Q: What does r²SCAN give for Zr8Pd3In [P4/mmm]?
A: The mean Bader basin volume (Zr) is 18.3 Å³, the mean Bader basin volume (Pd) is 23.6 Å³ and the mean Bader basin volume (In) is 27.1 Å³.

Q: What does r2SCAN+rVV10 give for C18H16B2F8N4 [P-1]?
A: The mean Bader basin volume (C) is 9.7 Å³, the mean Bader basin volume (H) is 5.5 Å³, the mean Bader basin volume (B) is 1.0 Å³, the mean Bader basin volume (N) is 13.3 Å³ and the mean Bader basin volume (F) is 15.7 Å³.

Q: What does r²SCAN give for Pd13Au3 [Amm2]?
A: The mean Bader basin volume (Pd) is 15.1 Å³ and the mean Bader basin volume (Au) is 17.0 Å³.

Q: What does r²SCAN give for KCr3S5 [C2/m]?
A: The mean Bader basin volume (K) is 21.3 Å³, the mean Bader basin volume (Cr) is 9.6 Å³ and the mean Bader basin volume (S) is 24.5 Å³.

Task: estimate the r²SCAN result for LiNiU2S5 [Cmc21].
Answer: mean Bader basin volume (Li) 3.6 Å³, mean Bader basin volume (Ni) 11.8 Å³, mean Bader basin volume (U) 19.1 Å³ and mean Bader basin volume (S) 23.4 Å³

Task: estimate the r²SCAN result for BaPt4Ga4 [P42/nmc].
Answer: mean Bader basin volume (Ba) 24.3 Å³, mean Bader basin volume (Pt) 23.5 Å³ and mean Bader basin volume (Ga) 13.7 Å³

Q: What does r²SCAN give for Ti2CrIn [P4/mmm]?
A: The mean Bader basin volume (Ti) is 12.1 Å³, the mean Bader basin volume (Cr) is 17.7 Å³ and the mean Bader basin volume (In) is 24.1 Å³.

Task: estimate the r²SCAN result for Mg3RhSn2 [Immm].
Answer: mean Bader basin volume (Mg) 6.7 Å³, mean Bader basin volume (Rh) 28.3 Å³ and mean Bader basin volume (Sn) 37.7 Å³

Q: What does r²SCAN give for La2CuGa10 [I4/mmm]?
A: The mean Bader basin volume (La) is 23.1 Å³, the mean Bader basin volume (Cu) is 14.8 Å³ and the mean Bader basin volume (Ga) is 19.0 Å³.

Task: estimate the r2SCAN+rVV10 result for Rb2CoS2 [Ibam].
Answer: mean Bader basin volume (Rb) 28.5 Å³, mean Bader basin volume (Co) 12.4 Å³ and mean Bader basin volume (S) 34.2 Å³

Task: estimate the r2SCAN+rVV10 result for bismuth bromide (BiBr3) [C2/m].
Answer: mean Bader basin volume (Bi) 21.8 Å³ and mean Bader basin volume (Br) 39.2 Å³

Task: estimate the r²SCAN result for Ti2RuAl3 [P63/mmc].
Answer: mean Bader basin volume (Ti) 12.2 Å³, mean Bader basin volume (Ru) 32.8 Å³ and mean Bader basin volume (Al) 11.8 Å³